Simulation summary

Mg2HgSn (Fm-3m) was studied in PBEsol, where its volume of the conventional unit cell (16 atoms) equals 351.5 Å³.

Co2Ga3 (P-3m1) was studied in r2SCAN, where its unit cell volume equals 67.40 Å³, its number of formula units Z equals 1 and its volume per atom equals 13.48 Å³.

NiFe (Pmma) was studied in r2SCAN, where its cell volume V equals 45.07 Å³ and its number of formula units Z equals 2.

Within PBEsol, InAlP2 (Pmm2) is found to have a conventional cell volume of 273.2 Å³ and a number of atoms in the cell of 12.

In4NAs2P (R3m) was studied in PBEsol, where its unit-cell volume (hexagonal axes) equals 578.1 Å³ and its number of atoms in the cell equals 24.

Within r2SCAN, Sr2RuH6 (Fm-3m) is found to have a conventional cell volume (36 atoms) of 437.5 Å³ and a volume per atom of 12.15 Å³.

Within PBE, YSc2InN4 (R3m) is found to have a conventional cell volume (hexagonal axes) of 304.1 Å³, a number of formula units Z of 3 and a volume per atom of 12.67 Å³.

Within r²SCAN+D3(BJ)-ATM, Hg3ZnS2Te2 (Amm2) is found to have a unit cell volume of 454.3 Å³ and a number of formula units Z of 2.